With DFT (r2SCAN), we obtain for SrAgSn₂ intermetallic (Cmcm, orthorhombic) a formation enthalpy of -0.5 eV per atom.
Calculations on La₃CoPt intermetallic (P2₁/c, monoclinic) with DFT (r2SCAN) yield a formation enthalpy of -0.5 eV per atom.
Calculations on NaTe2IO8 (C2/c) with DFT (r2SCAN) yield a formation enthalpy of -0.9 eV per atom.
With DFT (r2SCAN), we obtain for Sc₂MoN₄ (scandium molybdenum nitride) (Cmcm, orthorhombic) a formation enthalpy of -1.1 eV per atom.
With rev-vdW-DF2, we obtain for SiSeS (Pmmn) a formation enthalpy of -0.5 eV per atom.
Calculations on Nb₂FeLaO₇Cl (P4/mmm, tetragonal) with DFT (r2SCAN) yield a formation enthalpy of -2.8 eV per atom.
With r²SCAN+rVV10, we obtain for Rh₂Ba₆PBr₃ (C2/m, monoclinic) a formation enthalpy of -1.4 eV per atom.
Calculations on ErCo₃B₂ (erbium cobalt boride) (P6/mmm, hexagonal) with DFT (r2SCAN) yield a formation enthalpy of -0.5 eV per atom.
Calculations on Fe₃Rh intermetallic (Fm-3m, cubic) with DFT (r2SCAN) yield a formation enthalpy of -0.1 eV per atom.
Calculations on CaCo3O(PO4)3 (P21/m) with r²SCAN+U yield a formation enthalpy of -2.1 eV per atom.
Calculations on ScAl₃N₄ (scandium aluminum nitride) (Pmn2₁, orthorhombic) with DFT (r2SCAN) yield a formation enthalpy of -1.7 eV per atom.
With DFT (r2SCAN), we obtain for CaMg2P2 (P-3m1) a formation enthalpy of -1.1 eV per atom.